First-principles data

DFT-r2SCAN run on tetragonal Cd3Ca5 in P4/mmm finished: interband ε2 (3 eV) = 5.0, interband ε2 (5 eV) = 2.7
DFT-r2SCAN run on orthorhombic Ga3AgCa4 in Pmm2 finished: interband ε2 (3 eV) = 5.6, interband ε2 (5 eV) = 5.0
DFT-r2SCAN run on BaIrAgGe in P4/nmm finished: interband ε2 (3 eV) = 7.1, interband ε2 (5 eV) = 5.3
DFT-r2SCAN run on tetragonal IrFe6Ge in P4/mmm finished: interband ε2 (3 eV) = 13, interband ε2 (5 eV) = 7.8
DFT-r2SCAN run on orthorhombic Rh6TiSc5 in Cmmm finished: interband ε2 (3 eV) = 9.0, interband ε2 (5 eV) = 14
r2SCAN+rVV10 run on monoclinic Bi2SnIn6 in C2/m finished: interband ε2 (3 eV) = 10, interband ε2 (5 eV) = 2.5
DFT-r2SCAN run on monoclinic Au2NiMg8 in C2/m finished: interband ε2 (3 eV) = 7.6, interband ε2 (5 eV) = 2.4
DFT-r2SCAN run on tetragonal ZnRuZrSc in P4mm finished: interband ε2 (3 eV) = 12, interband ε2 (5 eV) = 9.8
DFT-r2SCAN run on HfTiZnC in R3m finished: interband ε2 (0.5 eV) = 18, interband ε2 (0.75 eV) = 26, interband ε2 (1 eV) = 29, interband ε2 (1.25 eV) = 44, interband ε2 (1.5 eV) = 23, interband ε2 (2 eV) = 13
DFT-r2SCAN run on tetragonal PbAu2Ca2 in P4/mbm finished: interband ε2 (0.5 eV) = 60, interband ε2 (0.75 eV) = 33, interband ε2 (1 eV) = 19, interband ε2 (1.25 eV) = 14, interband ε2 (1.5 eV) = 14, interband ε2 (2 eV) = 17
DFT-r2SCAN run on ZrRhIn2 in Cmcm finished: interband ε2 (3 eV) = 13, interband ε2 (5 eV) = 8.1
DFT-r2SCAN run on tetragonal ZnCo2Ti2 in P4/mbm finished: interband ε2 (3 eV) = 22, interband ε2 (5 eV) = 8.1
r2SCAN+rVV10 run on tetragonal BiAg4Sr2Sb3 in P-4m2 finished: interband ε2 (3 eV) = 16, interband ε2 (5 eV) = 6.0
DFT-r2SCAN run on trigonal CoFe5 in P-3m1 finished: interband ε2 (3 eV) = 16, interband ε2 (5 eV) = 6.0
DFT-r2SCAN run on tetragonal Ag2LaCa2 in P4/mbm finished: interband ε2 (3 eV) = 4.8, interband ε2 (5 eV) = 3.7
DFT-r2SCAN run on Ba2Pd2Sn in Fdd2 finished: interband ε2 (3 eV) = 9.2, interband ε2 (5 eV) = 5.1
DFT-r2SCAN run on Sc2Ir in Fd-3m finished: interband ε2 (3 eV) = 14, interband ε2 (5 eV) = 8.7
DFT-r2SCAN run on tetragonal CoFe6V in P4/mmm finished: interband ε2 (3 eV) = 19, interband ε2 (5 eV) = 6.7
DFT-r2SCAN run on Co3ZnIn2 in P4/mmm finished: interband ε2 (3 eV) = 13, interband ε2 (5 eV) = 12
DFT-r2SCAN run on tetragonal Pd7Co in I4/mmm finished: interband ε2 (3 eV) = 10, interband ε2 (5 eV) = 5.1
DFT-r2SCAN run on monoclinic Al3Zn2Ag4 in C2/m finished: interband ε2 (0.5 eV) = 83, interband ε2 (0.75 eV) = 62, interband ε2 (1 eV) = 44, interband ε2 (1.25 eV) = 37, interband ε2 (1.5 eV) = 33, interband ε2 (2 eV) = 27
DFT-r2SCAN run on trigonal GaIn6Ag10 in P-31m finished: interband ε2 (0.5 eV) = 126, interband ε2 (0.75 eV) = 66, interband ε2 (1 eV) = 48, interband ε2 (1.25 eV) = 36, interband ε2 (1.5 eV) = 28, interband ε2 (2 eV) = 20
DFT-r2SCAN run on rhombohedral La2NF in R-3m finished: interband ε2 (3 eV) = 2.3, interband ε2 (5 eV) = 5.8
DFT-r2SCAN run on monoclinic GaInAu3Ag in P21/m finished: interband ε2 (0.5 eV) = 138, interband ε2 (0.75 eV) = 77, interband ε2 (1 eV) = 42, interband ε2 (1.25 eV) = 31, interband ε2 (1.5 eV) = 28, interband ε2 (2 eV) = 16
DFT-r2SCAN run on tetragonal Al2Au7Ag in I4/mmm finished: interband ε2 (0.5 eV) = 95, interband ε2 (0.75 eV) = 74, interband ε2 (1 eV) = 50, interband ε2 (1.25 eV) = 30, interband ε2 (1.5 eV) = 16, interband ε2 (2 eV) = 6.4
DFT-r2SCAN run on hexagonal ordered ZnGa0.5Al1.5 in P63/mmc finished: interband ε2 (0.5 eV) = 250, interband ε2 (0.75 eV) = 152, interband ε2 (1 eV) = 167, interband ε2 (1.25 eV) = 102, interband ε2 (1.5 eV) = 62, interband ε2 (2 eV) = 26
DFT-r2SCAN run on Sc4SiCBi in Cmcm finished: interband ε2 (3 eV) = 13, interband ε2 (5 eV) = 8.5
r2SCAN+rVV10 run on NiInZrTe3 in P21/m finished: interband ε2 (0.5 eV) = 16, interband ε2 (0.75 eV) = 11, interband ε2 (1 eV) = 13, interband ε2 (1.25 eV) = 15, interband ε2 (1.5 eV) = 14, interband ε2 (2 eV) = 13
DFT-r2SCAN run on BaCu2Ga in P63/mmc finished: interband ε2 (0.5 eV) = 27, interband ε2 (0.75 eV) = 19, interband ε2 (1 eV) = 20, interband ε2 (1.25 eV) = 18, interband ε2 (1.5 eV) = 14, interband ε2 (2 eV) = 13
r2SCAN+rVV10 run on KBi2 in Fd-3m finished: interband ε2 (0.5 eV) = 132, interband ε2 (0.75 eV) = 53, interband ε2 (1 eV) = 24, interband ε2 (1.25 eV) = 10, interband ε2 (1.5 eV) = 5.2, interband ε2 (2 eV) = 2.3
DFT-r2SCAN run on tetragonal Pd4Mn3Ge in I4/mmm finished: interband ε2 (3 eV) = 15, interband ε2 (5 eV) = 7.0
DFT-r2SCAN run on rhombohedral Sc8P3NS3 in R-3m finished: interband ε2 (0.5 eV) = 40, interband ε2 (0.75 eV) = 15, interband ε2 (1 eV) = 15, interband ε2 (1.25 eV) = 13, interband ε2 (1.5 eV) = 8.2, interband ε2 (2 eV) = 4.9